According to r²SCAN+rVV10, Cs3Na2NpCl9 (P-3m1) has a μ_0M_s of 0.076 T.
According to r2SCAN, SrPuGeO5 (C2/c) has a μ_0M_s of 0.38 T.
According to r2SCAN, EuNaP3O9 (P-1) has a μ_0M_s of 0.44 T.
According to r²SCAN+U, CoNaCs2F6 (C2/m) has a μ_0M_s of 0.27 T.
At the r²SCAN+rVV10 level, SnLa4SbN (Cmcm) shows a μ_0M_s of 0.074 T and a spin polarization at E_F of 16 %.
According to r2SCAN, Gd3Se4O12F (P63mc) has a μ_0M_s of 0.75 T.
At the r²SCAN+U level, CoNa3K3F8 (R-3m) shows a μ_0M_s of 0.15 T.
According to r2SCAN, ZnZrHfMg (P4mm) has a μ_0M_s of 0.022 T and a spin polarization at E_F of 17 %.
According to r2SCAN, Hf3Co8In (P3m1) has a μ_0M_s of 0.75 T and a spin polarization at E_F of -59 %.
According to r2SCAN, UCr2Li3S6 (C2/m) has a μ_0M_s of 0.49 T and a spin polarization at E_F of 100 %.
According to r²SCAN+U, Rb3MnO4 (C2) has a μ_0M_s of 0.14 T.
At the r2SCAN level, NbRuCa2O6 (P21/m) shows a μ_0M_s of 0.099 T and a spin polarization at E_F of -100 %.
According to r²SCAN+U, FeLa3O6 (Cmc21) has a μ_0M_s of 0.37 T.
According to r²SCAN+rVV10, PuRbGeTe3 (P21/m) has a μ_0M_s of 0.26 T.
At the r2SCAN level, Ga2Pt9V (P4/mmm) shows a μ_0M_s of 0.060 T and a spin polarization at E_F of 12 %.
At the r²SCAN+U level, MnNi4Li5O10 (P-1) shows a μ_0M_s of 0.55 T.
According to r²SCAN+U, NpLiRbCl6 (P-31c) has a μ_0M_s of 0.12 T.
According to r2SCAN, Hf5Zr3N2 (Ibam) has a μ_0M_s of 0.025 T and a spin polarization at E_F of 1 %.
According to r²SCAN+U, Mn4La3SrO12 (Im-3m) has a μ_0M_s of 0.75 T and a spin polarization at E_F of 100 %. Measurements on La0.75Sr0.25MnO3 (alloy) find a saturation moment per atom of 0.78 μB (single crystal, 4.2 K).
According to r²SCAN+U, jarosite-type KFe3Se2O14H6 has a μ_0M_s of 0.21 T.
At the r²SCAN+rVV10 level, Pu2ICl3 (C2/m) shows a μ_0M_s of 0.69 T and a spin polarization at E_F of 100 %.
At the r²SCAN+U level, Cd5V3O25P6 (C2/c) shows a μ_0M_s of 0.074 T.
According to r²SCAN+rVV10, ScCuEuTe3 (Cmcm) has a μ_0M_s of 0.51 T.
According to r2SCAN, NiPd4Ag (P4/mmm) has a μ_0M_s of 0.24 T and a spin polarization at E_F of -45 %.
At the r²SCAN+rVV10 level, Hg2CeKBr8 (P-1) shows a μ_0M_s of 0.028 T.
According to r²SCAN+U, CaCrSiO5 (C2/c) has a μ_0M_s of 0.26 T.
At the r²SCAN+U+rVV10 level, VF4 (vanadium tetrafluoride) (Pbam) shows a μ_0M_s of 0.19 T.
At the r2SCAN level, AlEu2LiSi2 (Ibam) shows a μ_0M_s of 1.24 T and a spin polarization at E_F of 89 %.
According to r2SCAN, Ta2EuBa3O9 (P-3m1) has a μ_0M_s of 0.36 T and a spin polarization at E_F of 95 %.
At the r2SCAN level, V6CoAu (Pm-3) shows a μ_0M_s of 0.050 T and a spin polarization at E_F of -2 %.
At the r2SCAN level, Fe2V (I4/mmm) shows a μ_0M_s of 1.07 T and a spin polarization at E_F of -6 %.
At the r²SCAN+rVV10 level, NiH3IO6·6H2O (Pc) shows a μ_0M_s of 0.10 T.